the magnesium aluminum boride MgAlB$_{4}$ [P6/mmm, hexagonal] was studied in MACE-MPA-0 (machine-learned potential), where its cell volume V equals 52.76 Å³, its number of atoms in the cell equals 6 and its volume per atom equals 8.793 Å³.